According to r2SCAN meta-GGA, UB2C in Pmma has a ħω_p (intraband, unscreened) of 2.72 eV, a minimum Drude plasma frequency over polarization directions of 1.68 eV, an energy of the lowest plasmon mode of 18.44 eV, a solar absorptivity of the opaque material of 49 %, a visible transmittance T_vis at a film thickness of 10 nm of 28 % and a hyperbolic bandwidth of 0.00 eV. According to r2SCAN meta-GGA, hexagonal YCoNi in No. 187 has a ħω_p (intraband, unscreened) of 1.86 eV, an energy of the lowest plasmon mode of 12.77 eV, a solar absorptivity of the opaque material of 40 %, a visible transmittance T_vis at a film thickness of 10 nm of 16 % and an absorptive part ε_2 of the interband dielectric function averaged from 800 to 2500 nm of 41. At the r2SCAN meta-GGA level, tetragonal CaScAu2 in No. 123 shows a ħω_p (intraband, unscreened) of 5.54 eV, a minimum Drude plasma frequency over polarization directions of 5.03 eV, an energy of the lowest plasmon mode of 11.49 eV, a −Re(ε)/Im(ε) at a wavelength of 633 nm of 0.34, a solar absorptivity of the opaque material of 38 % and a visible transmittance T_vis at a film thickness of 10 nm of 47 %. According to r2SCAN meta-GGA, tetragonal Sr2Au3InGe4 in No. 115 has a ħω_p (intraband, unscreened) of 4.34 eV, a minimum Drude plasma frequency over polarization directions of 2.94 eV, an energy of the lowest plasmon mode of 12.89 eV, a solar absorptivity of the opaque material of 42 %, a visible transmittance T_vis at a film thickness of 10 nm of 25 % and a hyperbolic bandwidth of 0.00 eV.